First-principles data

## Pd4Cu3Zn2 in P-3m1
r²SCAN results
bulk modulus: 164 GPa

## junction between β-Al0.75In0.25GaO3 and β-Al0.25Ga1.75O3, pseudomorphic on β-Al0.75In0.25GaO3(−201)
a dielectric-dependent hybrid with spin–orbit coupling results
electron barrier from the first layer into the second: -0.375 eV
theoretical first layer's gap: 5.516 eV
theoretical second layer's gap: 5.228 eV

## triclinic Ag4GeO4 (silver orthogermanate) in P-1
r²SCAN shifted to the HSE06 gap results
refractive index at long wavelengths: 2.35
electronic permittivity: 5.53
refractive index at 589 nm: 2.51
birefringence at long wavelengths: 0.050
birefringence at 589 nm: 0.088
onset of direct absorption at 1 per μm: 1.47 eV

## triclinic Pd4PtAu5 in P-1
r²SCAN results
resistivity times mean free path along worst axis: 15.2 ×10⁻¹⁶ Ω m²

## orthorhombic GeAsSe in Pnna, Sb on the Se site
r²SCAN+rVV10 with HSE06 band edges results
transition level above valence band (+1/0): 0.55 eV
transition level below conduction band (+1/0): 1.71 eV
transition level above valence band (0/-1): 1.34 eV
transition level below conduction band (0/-1): 0.93 eV

## C7H13BF3N in P21/m
r²SCAN+rVV10 results
gap slope with pressure: 201 meV/GPa
theoretical gap slope with log volume: -2.61 eV
theoretical least direct gap slope with log volume: -2.81 eV
hydrostatic bulk modulus: 13.0 GPa

## orthorhombic Sc4InAl3 in Pmma, (100) surface plane, top layer Sc2InAl, then Sc2Al2
r²SCAN results
work function: 3.87 eV

## triclinic ZnGa2Te3Se in P1
r²SCAN+rVV10 and r²SCAN results
strongest Raman line: 118 cm-1
strongest Raman line percent of area: 32
strongest Raman line efficiency: 5600 ×10⁻⁹ per cm per sr
total Raman efficiency: 17000 ×10⁻⁹ per cm per sr
mean electronic permittivity: 8.59

## cubic Zr3Cu3C in Fd-3m
r²SCAN results
density: 7.41 g/cm³
energy above competing phases: 31 meV/atom
cohesive energy: 5.60 eV/atom
states at Fermi level: 0.63 per eV per atom

## orthorhombic LiScPaS4 in Imma
r²SCAN results
net moment: 0.14 μB/atom

## trigonal La3Mg2Al in P-3m1
r²SCAN results
energy of formation: -0.21 eV/atom

## orthorhombic Sr3SSe2 in Immm
PBEsol results
lattice constant a: 4.320 Å
lattice constant b: 6.122 Å
lattice constant c: 12.98 Å
density: 4.382 g/cm³
mean distance to the nearest neighbour: 3.033 Å

## rock-salt scandium(II) oxide
r²SCAN results
unscreened plasma energy of free electrons: 7.74 eV
lowest plasmon: 4.16 eV
width of clear window above plasmon: 2.75 eV
plasmonic quality −ε1/ε2 at 633 nm: 6.4
sunlight absorbed by an opaque piece: 9 %
daylight through a 10 nm film: 67 %

## AlNb4N5 in P63/mmc, neutral Al vacancy
r²SCAN results
change of the net moment by a vacancy: 0.00 μB

## triclinic LaZr9O20 in P1
r²SCAN results
elastic constant (C45): -5.1 GPa
elastic constant (C46): -17.3 GPa
elastic constant (C56): -8.4 GPa

## Na3BP2 in P21/c, Si on P's site, site 4e at 0.0 0.72 0.36, in the growth that favours it most
r²SCAN with HSE06 band edges results
formation energy with Fermi level at valence band top (charge +1): 2.46 eV
formation energy with Fermi level at valence band top (charge 0): 2.53 eV
formation energy with Fermi level at valence band top (charge -1): 3.81 eV